DFT results

RbNa2CuO2 [No. 139]; SevenNet-l3i5 (machine-learned potential); formation energy per atom: -1.1 eV/atom
NiIn5 [No. 123]; MACE-MPA-0 (machine-learned potential); formation energy per atom: 0.0 eV/atom
ZrMn2Al5 [No. 139]; DFT (r2SCAN); formation energy per atom: -0.4 eV/atom
CrNi5 [No. 65]; DFT (r2SCAN); formation energy per atom: 0.0 eV/atom
Sr2MnZn2As2O2 [No. 139]; DFT (r2SCAN); formation energy per atom: -1.6 eV/atom
Pt4NiPd3Au4Ga4 [No. 107]; DFT (r2SCAN); formation energy per atom: -0.4 eV/atom
AgAu4Sn [C2]; DFT (r2SCAN); formation energy per atom: 0.0 eV/atom
BaCu3AuTe2 [No. 129]; DFT (PBEsol); formation energy per atom: -0.5 eV/atom
Y2Rh2Al [Immm]; DFT (r2SCAN); formation energy per atom: -0.9 eV/atom
RbKTe [No. 62]; r2SCAN+rVV10; formation energy per atom: -1.2 eV/atom
Mg6Co2Ag [No. 164]; DFT (PBEsol); formation energy per atom: 0.1 eV/atom
CoSi3P3 [No. 4]; DFT (r2SCAN); formation energy per atom: -0.3 eV/atom
Fe2(CO3)3 [No. 146]; r2SCAN+U; formation energy per atom: -1.5 eV/atom
Rb2TlNi3F12 [R-3m]; r2SCAN+U; formation energy per atom: -2.4 eV/atom
Ca4Ag3Au2 [No. 164]; DFT (r2SCAN); formation energy per atom: -0.5 eV/atom
Bi2FeScO6 [No. 4]; r2SCAN+U; formation energy per atom: -2.1 eV/atom
ScAlO3 [P63cm]; hybrid DFT (HSE06); formation energy per atom: -3.4 eV/atom
Ag5InO4 [No. 10]; DFT (PBEsol); formation energy per atom: -0.4 eV/atom
FeCo2PdN [P4/mmm]; DFT (r2SCAN); formation energy per atom: -0.1 eV/atom
TaCrP [Pnma]; DFT (r2SCAN); formation energy per atom: -0.7 eV/atom
Sn4GeSe6 [No. 12]; DFT (r2SCAN); formation energy per atom: -0.3 eV/atom
TaMoRh8 [Cmmm]; hybrid DFT (HSE06); formation energy per atom: -0.2 eV/atom
C22H12S2 [No. 4]; r2SCAN+rVV10; formation energy per atom: 0.0 eV/atom
ZrRhCuGa [No. 216]; DFT (r2SCAN); formation energy per atom: -0.6 eV/atom
Rh2VSn [No. 139]; HSE06, corrected for spin-orbit coupling; formation energy per atom: -0.8 eV/atom
Ca2Rh3Li [No. 166]; rVV10; formation energy per atom: -0.4 eV/atom
KAuO2 [No. 12]; hybrid DFT (HSE06) (remark: doubtful: two programs disagree under PBEsol); formation energy per atom: -0.7 eV/atom
ScAgS2 [No. 5]; vdW-DF3-opt1; formation energy per atom: -1.4 eV/atom
HfTa5B4 [No. 83]; DFT (r2SCAN); formation energy per atom: -0.7 eV/atom
AlCrW2O8 [P2/c]; r2SCAN+U; formation energy per atom: -2.4 eV/atom
Ba6Na2CdIn3 [No. 71]; BEEF-vdW (remark: doubtful: it includes the strain energy of another functional's geometry); formation energy per atom: -0.3 eV/atom
CaWO4 [No. 141]; DFT (PBEsol); formation energy per atom: -2.6 eV/atom [experiment: CaWO4 (I41/a): formation enthalpy -392.5 kcal/mol, or -2.837 eV/atom (298 K)]